Cd2ZnTe3 (space group Cc) by r2SCAN+SOC -> valence spin splitting 0.00 meV, conduction spin splitting 0.00 meV
Cs3Cu5O4 (space group P21/c) by r2SCAN+SOC -> valence spin splitting 0.00 meV, valence spin splitting coefficient α 0.00 eV Å, conduction spin splitting 0.00 meV, conduction spin splitting coefficient α 0.00 eV Å
Rb3CdZn2F9 (space group P-3m1) by r2SCAN+SOC -> valence spin splitting 0.00 meV, valence spin splitting coefficient α 0.00 eV Å, conduction spin splitting 0.00 meV, conduction spin splitting coefficient α 0.00 eV Å
CsNaReH9 (space group Pnma) by r2SCAN+SOC -> valence spin splitting 0.00 meV, valence spin splitting coefficient α 0.00 eV Å, conduction spin splitting 0.00 meV, conduction spin splitting coefficient α 0.00 eV Å